First-principles data

monoclinic Ca$_{4}$TeSBr$_{2}$ (space group P2/m, No. 10)
functional: PET-OMat-S (machine-learned potential)
unit cell volume: 224.8 Å³
number of formula units Z: 1
volume per atom: 28.10 Å³

NbRuAl2 (space group I-4m2)
functional: PET-OMAD-S (machine-learned potential)
cell volume (Z = 2): 119.9 Å³

tetragonal Mg$_{12}$InSn$_{3}$ (space group P4/mmm, No. 123)
functional: r2SCAN
volume of the unit cell: 354.1 Å³
number of atoms in the cell: 16

monoclinic Pb$_{6}$STe$_{5}$ (space group C2/m, No. 12)
functional: PET-OMat-S (machine-learned potential)
cell volume (24 atoms): 815.0 Å³

tetragonal IrNiCu (space group I4mm, No. 107)
functional: r2SCAN+SOC
unit cell volume: 73.28 Å³
number of atoms in the cell: 6

YMgRh (space group P-62m)
functional: r2SCAN
cell volume (Z = 3): 185.1 Å³
volume per atom: 20.57 Å³

CsKPtC2 (space group P3m1)
functional: PBE
unit-cell volume (5 atoms): 138.3 Å³

rhombohedral PZO (space group R3c, No. 161)
functional: r2SCAN
volume of the unit cell (hexagonal axes): 437.4 Å³
number of formula units Z: 6
volume per atom: 14.58 Å³